Computed values

Compound; Symmetry; Case; Method; Remark; Result
tetragonal MgRu4Si3; P4/mmm, #123; -; r²SCAN; -; "minimum Ru–Si interatomic distance 2.50 Å; minimum Mg–Ru interatomic distance 2.59 Å"
rhombohedral RbGdSe2; R-3m, #166; at T = 600 K; r2SCAN+rVV10; -; "phonon frequency at which cumulative κ_lat reaches 50% of the total 52 cm-1; phonon frequency at which cumulative κ_lat reaches 90% of the total 104 cm-1"
δ-Ni2Al3; -; -; r²SCAN; -; net magnetization 0.00 μB/atom
Cs2HfO3; Cmcm; -; r²SCAN; -; atomic volume 21.5 Å3/atom
orthorhombic Y2ZnIn2; Amm2, #38; -; r²SCAN; -; "Y 4d partial density of states at the Fermi level per eV per Y atom 1.03; Zn 3d partial density of states at the Fermi level per eV per Zn atom 0.014; In 5s partial density of states at the Fermi level per eV per In atom 0.017; In 5p partial density of states at the Fermi level per eV per In atom 0.33"
tetragonal Sc2ZrAs2; P4/mbm, #127; -; r²SCAN; -; "Sc-site V_zz 1.02 ×10²¹ V/m²; EFG asymmetry parameter η at the Sc site 0.29; absolute value of eQV_zz/h at the scandium nucleus 5.43 MHz; Sc NQR frequency ν_NQR (highest line) 1.15 MHz; Zr-site V_zz -3.83 ×10²¹ V/m²; EFG asymmetry parameter η at the Zr site 0.00"
TiRh3Zn2; Cmmm; -; r²SCAN; -; "Ti-site V_zz 0.46 ×10²¹ V/m²; EFG asymmetry parameter η at the Ti site 0.37; absolute value of eQV_zz/h at the titanium nucleus 2.78 MHz; Ti NQR frequency ν_NQR (highest line) 0.587 MHz"
hexagonal LaPt2Zn3; P6/mmm, #191; (0001) surface plane, terminated by 3 Zn, with LaPt2 beneath; r²SCAN; -; workfunction 4.38 eV
orthorhombic Ge3SiO8; Pmmm, #47; -; WC; -; atomic volume 9.2 Å3/atom
orthorhombic Ce3Ni2Sn7; Cmmm, #65; -; r²SCAN; -; "average Bader volume per Ce atom 22.9 Å3; average Bader volume per Ni atom 16.2 Å3; average Bader volume per Sn atom 27.0 Å3"
rhombohedral Y6ReO12; R-3, #148; -; r²SCAN; -; "Y-site V_zz -13.2 ×10²¹ V/m²; EFG asymmetry parameter η at the Y site 0.39; Re-site V_zz -20.3 ×10²¹ V/m²; EFG asymmetry parameter η at the Re site 0.00; absolute value of eQV_zz/h at the rhenium nucleus 952 MHz; Re NQR frequency ν_NQR (highest line) 286 MHz"
Ta-Lu-Si-O glass (cation ratio Ta:Lu:Si = 59:22:19); -; -; r2SCAN+rVV10; a learned potential made the glass; dens. 7.02 g/cm³
orthorhombic RbTb2CuS4; Cmcm, #63; -; r²SCAN; -; "minimum Cu–S interatomic distance 2.33 Å; minimum Tb–S interatomic distance 2.71 Å; minimum Rb–S interatomic distance 3.21 Å"
monoclinic ZnHg2S2Se; C2, #5; -; AK13; -; direction-averaged hole mass m_h (harmonic mean) 1.140 m_0
amorphous Ti67Ta28Pb5 oxide; -; -; r2SCAN+rVV10; a learned potential made the glass; "harmonic phonon specific heat at 500 K 0.537 J/g·K; harmonic phonon specific heat at 600 K 0.557 J/g·K"
Sr3MgGa; Cmcm; -; r²SCAN; -; "ε_2 at 3 eV excluding the intraband (Drude) term 4.1; ε_2 at 5 eV excluding the intraband (Drude) term 2.1"
zinc telluride (ZnTe); -; under +3% shear between [001] and [110]; PBEsol+U; -; "energy difference ΔE with respect to the unstrained lattice 2.500 meV/atom; shear stress σ_s 0.950 GPa"
monoclinic Sc4CN; P2/m, #10; neutral V_Sc center (next to 1 C and 2 N), 24-site supercell, all Δμ = 0 relative to the elemental phases; vdW-DF-C09; doubtful: it includes the strain energy of another functional's geometry; E_form 3.46 eV
Tl2Ba2Mg11Sb2F34; P-1; -; r²SCAN; -; bulk modulus B_0 53 GPa
triclinic CaPd2O5; P-1, #2; -; r²SCAN; -; calculated E_g 1.28 eV
C12H12Cl2N2Pt; C2/c; -; r2SCAN + SOC; -; "valence-band spin splitting Δ_v 0.00 meV; valence-band spin-splitting strength α_v 0.00 eV Å; spin-orbit-induced spin splitting in the conduction band 0.00 meV; CB spin-splitting coefficient α 0.00 eV Å"
triclinic CuFeBr2I2; P1, #1; (010) plane strained biaxially by -2%; r²SCAN; -; "largest local spin magnetic moment μ_spin 3.721 Bohr magnetons; energy difference ΔE with respect to the unstrained lattice 2.006 meV/atom; average in-plane stress (tensile positive) -0.490 GPa"
orthorhombic BaPtS2; Cmcm, #63; holes; HSE06 + SOC; -; "S (600 K, doping 1e+18 cm⁻³) 695 uV/K; S (600 K, doping 1e+19 cm⁻³) 497 uV/K; S (600 K, doping 1e+20 cm⁻³) 299 uV/K; S (600 K, doping 1e+21 cm⁻³) 103 uV/K"
monoclinic Sc4SiSb; C2/c, #15; -; r²SCAN; -; "ħω_p 1.85 eV; RMS Fermi velocity 1.98 ×10⁵ m/s; product of electrical resistivity ρ and carrier mean free path λ 30.2 ×10⁻¹⁶ Ω m²; plasma frequency along the direction where it is lowest 1.39 eV; ħω_p (max) 2.19 eV; ρ × λ (best axis) 22.2 ×10⁻¹⁶ Ω m²"